Formula	Space group	System	Functional	Remark	Result
AgO<sub>2</sub>Tl	R-3m	(11-20) facet, 12.0 Å thick film	LDA	-	computed band gap E<sub>g</sub> 0.00 eV
Be<sub>3</sub>Cd<sub>2</sub>S<sub>4</sub>Se<sub>2</sub>Zn	P1	-	HSE06	-	average volume per atom 19.2 Å3/atom
diamond-cubic Ge	Fd-3m	Al on Ge's site next to As on Ge's site	r²SCAN	-	binding energy (Al<sub>Ge</sub><sup>-</sup> + As<sub>Ge</sub><sup>+</sup> -> (Al<sub>Ge</sub>–As<sub>Ge</sub>)<sup>0</sup>, positive = bound) 0.59 eV
S<sub>4</sub>SeTa<sub>11</sub>	C2/m	spin polarization neglected	r²SCAN+rVV10	-	formation energy from the elements -0.57 eV/atom
Ge<sub>4</sub>SiSn<sub>3</sub>	R3m	-	HSE06	-	computed band gap E<sub>g</sub> 0.00 eV
RbPrSe<sub>2</sub>(10-14) deposited on Ca<sub>2</sub>Si(100)	-	-	r²SCAN+rVV10 with HSE06 band edges	4f levels left out	valence band discontinuity ΔE<sub>v</sub> (positive if higher in RbPrSe<sub>2</sub>) -2.28 eV; conduction band discontinuity ΔE<sub>c</sub> (positive if higher in RbPrSe<sub>2</sub>) -0.446 eV
CrLu<sub>2</sub>MgO<sub>6</sub>	P-1	-	r²SCAN+U	-	formation energy from the elements -3.14 eV/atom
ScCu contact to InP(110)	-	-	r²SCAN	-	interfacial energy γ -1.56 J m⁻²
CaCo<sub>2</sub>La<sub>8</sub>	C2/m	-	r²SCAN	-	average Bader volume per Ca atom 21.5 Å³; average Bader volume per La atom 35.7 Å³; average Bader volume per Co atom 25.8 Å³
CsF<sub>5</sub>Pb	Imma	-	r²SCAN with spin–orbit coupling	-	valence-band spin-splitting energy 0.00 meV; coefficient α of the SOC-induced valence-band spin splitting 0.00 eV Å; conduction-electron spin splitting 0.00 meV; conduction-band spin-splitting coefficient α 0.00 eV Å
CrTa<sub>3</sub>Zr<sub>2</sub>	R-3m	lattice fixed to that of Zr<sub>2</sub>V<sub>3</sub>Cr	OFR2	-	computed band gap E<sub>g</sub> 0.00 eV
Ge<sub>0.875</sub>Sn<sub>0.125</sub>/Si<sub>0.4375</sub>Ge<sub>0.5625</sub>, pseudomorphic on Si<sub>0.4375</sub>Ge<sub>0.5625</sub>(001)	-	-	HSE06 with spin–orbit coupling	-	conduction band discontinuity ΔE<sub>c</sub> (positive if higher in Si<sub>0.4375</sub>Ge<sub>0.5625</sub>) -0.0739 eV; valence band discontinuity ΔE<sub>v</sub> (positive if higher in Ge<sub>0.875</sub>Sn<sub>0.125</sub>) 0.714 eV; computed bandgap of Si<sub>0.4375</sub>Ge<sub>0.5625</sub> 0.958 eV
BaMg<sub>4</sub>Sr	F-43m	-	r²SCAN	metallic, and in good metals electrons carry most of the heat	electronic contribution to the thermal conductivity at room temperature (Wiedemann–Franz law) 19 W m⁻¹ K⁻¹; bulk/shear modulus ratio 1.68; longitudinal speed of sound 4.04 km s⁻¹; transverse elastic wave velocity v<sub>t</sub> 2.33 km s⁻¹; mean sound speed 2.58 km s⁻¹; θ<sub>Debye</sub> 240 K; κ<sub>min</sub> 0.47 W m⁻¹ K⁻¹
B<sub>12</sub>C<sub>2</sub>Mg	Imma	n-type conduction	r²SCAN with spin–orbit coupling	-	300 K Seebeck coefficient when doped to 1e+18 carriers per cubic centimeter -548 uV/K; 300 K Seebeck coefficient when doped to 1e+19 carriers per cubic centimeter -354 uV/K; 300 K Seebeck coefficient when doped to 1e+20 carriers per cubic centimeter -181 uV/K; 300 K Seebeck coefficient when doped to 1e+21 carriers per cubic centimeter -46 uV/K
amorphous SiO<sub>2</sub>/largely crystalline HfO<sub>2</sub> with a layer of Mo-Yb oxide containing 50% Mo and 50% Yb	-	-	r²SCAN with HSE06's opening	a learned potential made the glass; 4f levels left out	computed slab band-gap energy 3.261 eV
Ca<sub>2</sub>Cu<sub>3</sub>Ge<sub>4</sub>Mn	P-4m2	-	r²SCAN	-	modulus of rigidity 36.8 GPa; modulus of elasticity 96.1 GPa; transverse contraction ratio 0.31; crystallographic density D<sub>x</sub> 5.81 g/cm³; B 82.4 GPa; universal anisotropy index (5G_V/G<sub>R</sub> + K<sub>V</sub>/K<sub>R</sub> − 6) 0.11